Calculated properties

At the r2SCAN+D3(BJ) level, Pd4AgGaP in P4/mmm shows a ΔH_f of -0.47 eV per atom. According to GGA-PBEsol, W in Im-3m (uniaxial ε_[111] = +1%, ε_⊥ = 0) has an intrinsic resistivity at 300 K of 5.3 uOhm cm. In experiments on unstrained W (bcc, Im-3m), the resistivity is 5.3 μΩ cm (296 K). According to r²SCAN, Sc4NiGa in C2/c has a scandium 3d occupation number per atom of 1.8, a band center ε_3d − E_F of occupied Sc states of -1.37 eV, a nickel 3d occupation number per atom of 8.8, a band center ε_3d − E_F of occupied Ni states of -2.48 eV, a gallium 4s occupation number per atom of 1.3 and a band center ε_4s − E_F of occupied Ga states of -6.36 eV. According to r2SCAN + SOC, LiPrGe in P-62m (remark: The undoped crystal's own electrons and holes change the coefficient by 10 μV/K or more up to 10²⁰ per cm³ at 300 K, up to 10²⁰ at 600 K and up to 10²¹ at 900 K, and the second set's often at heavier doping and lower temperature too. Those values, of which some even have their sign reversed, hang on the overlap, and on giving electrons and holes the same relaxation time. r2SCAN can close a real gap. In the DFT code and without spin-orbit coupling, HSE06 gives these bands no gap) has an undoped conductivity σ along lattice vector a divided by scattering time τ at 300 K of 1.9 ×10¹⁸ per Ω m s, an undoped conductivity σ along lattice vector a divided by scattering time τ at 600 K of 4.0 ×10¹⁸ per Ω m s, an undoped conductivity σ along lattice vector a divided by scattering time τ at 900 K of 6.0 ×10¹⁸ per Ω m s, an intrinsic σ/τ along c at 300 K of 9.9 ×10¹⁸ per Ω m s, an intrinsic σ/τ along c at 600 K of 22 ×10¹⁸ per Ω m s and an intrinsic σ/τ along c at 900 K of 35 ×10¹⁸ per Ω m s. At the PET-OMAD-S (machine-learned potential) level, Sr2MgAlIn2 in Cm (uniaxial strain ∥ [010]: +0.75%) shows a lowest optical-branch frequency at the BZ center (negative for an imaginary mode) of 80.34 cm⁻¹. According to r2SCAN+rVV10, MnInAlTe4 in I-4 (temperature: 600 K) has a κ_L along a in a single 100 nm grain of 1.0 W/m·K, a lattice thermal conductivity κ_L of an individual 100 nm crystallite along the b axis of 1.0 W/m·K and a lattice contribution to the thermal conductivity along c within one grain of size 100 nm of 1.4 W/m·K. At the r2SCAN+D3(BJ) level, CdHgS2 in P4/mmm shows an electronic DOS in a window of about ±0.2 eV centered on the Fermi energy of 0.223 states/eV per atom and a mean Fermi velocity ⟨v_F⟩ of 4.587 10⁵ m/s. According to r²SCAN, MgCd2ZnO4 in Imma has a magnitude of e²qQ/h at the Zn site of 5.28 MHz and a highest-frequency Zn NQR line of 1.56 MHz. At the r²SCAN level, CaPt2GeSi in P4/nmm shows an interband contribution to ε_2 at 3 eV of 7.0 and an interband contribution to ε_2 at 5 eV of 6.7. At the r2SCAN+D3(BJ) level, TiPt2Se6 in P-3m1 (P = 6 GPa) shows a lowest optical-branch frequency at the BZ center (negative for an imaginary mode) of 42.06 cm⁻¹. At the r2SCAN+U level, Li2FeGeO4 in Pmn21 shows a Ge-site V_zz of -0.61 ×10²¹ V/m², a η of the EFG at Ge of 0.98, a magnitude of e²qQ/h at the Ge site of 2.89 MHz and a highest-frequency Ge NQR line of 0.442 MHz. According to r2SCAN with HSE06 band edges, a native selenium interstitial (Se_i) in Ga2SiSe in I-42d (remark: further charges may be stable) has a (0/2-) charge transition level above the VBM of 1.51 eV and a (0/2-) charge transition level below the CBM of 0.24 eV. At the r²SCAN level, PtAuGe3 in C2/m shows a reflectance at 450 nm of 58 %, a reflectance at 550 nm of 60 %, a reflectance at 633 nm of 61 % and a reflectance at 650 nm of 61 %. At the r²SCAN level, Hf5Si4 in P63/mcm shows an unscreened Drude plasma frequency ħω_p of 3.38 eV, a minimum unscreened plasma energy over polarizations of 2.56 eV, a lowest plasmon energy ħω_pl of 18.74 eV, a fraction of incident sunlight absorbed by an opaque specimen of 46 %, a visible light transmission (VLT) through a 10 nm film of 22 % and a width of the hyperbolic region of 0.00 eV. According to r2SCAN with HSE06 band edges, a chlorine atom occupying an oxygen lattice site (Cl_O) in Ti3Sn7O20 in Cmmm (Wyck. 8o, x/a = 0.2, y/b = 0, z/c = 0.3) (remark: further charges may be stable) has a (+/0) charge transition level above the VBM of 3.16 eV and a (+/0) charge transition level below the CBM of 0.55 eV. At the GGA-PBEsol level, MgIn2HfO6 in R3 shows an average ε_∞ of 4.504, a mean long-wavelength refractive index of 2.122 and a birefringence (n_e − n_o) of -0.068. According to r2SCAN+rVV10, CsTlPuSe3 in P21/m has a ΔH_f of -1.33 eV per atom. According to PET-MAD-S 1.6 (machine-learned potential), K2SrZn2S4 in C2/m has a cell volume per atom of 25.8 Å^3/atom. According to r²SCAN, Ti2NiZn in P4mm has an interband contribution to ε_2 at 0.5 eV of 24, an interband contribution to ε_2 at 0.75 eV of 31, an interband contribution to ε_2 at 1 eV of 32, an interband contribution to ε_2 at 1.25 eV of 28, an interband contribution to ε_2 at 1.5 eV of 32 and an interband contribution to ε_2 at 2 eV of 26. According to r2SCAN+rVV10 with dielectric-dependent hybrid r2SCAN band edges, I-42d MgSiAs2(001) on F-43m CdS(100), fit 2 (remark: not checked against measurements) has a valence-band offset (MgSiAs2 minus CdS) of 1.10 eV and a conduction-band offset (MgSiAs2 minus CdS) of 0.47 eV. According to r2SCAN+rVV10, C28H28MnN6O12 in P-1 has a VB1–VB2 splitting in the spin channel of the VBM of 0.21 eV and a separation of the valence-band edges of the two spin channels of 1.73 eV. At the GGA-PBEsol level, the (001) surface of NdP in Fm-3m (11.5 Å film) shows an avg. NN distance r_NN of 2.854 Å, an extent of the slab's atomic coordinates along the surface normal of 8.623 Å and a shortest interatomic distance d_min of 2.837 Å. According to r2SCAN+rVV10, Cr2SnSe5 in Pnna has a calculated E_g of 0.49 eV. At the r²SCAN level, CaHfS3 in Pnma shows an average phonon frequency of the Ca atoms of 159 cm⁻¹, an average phonon frequency of the Hf atoms of 113 cm⁻¹ and an average phonon frequency of the S atoms of 232 cm⁻¹.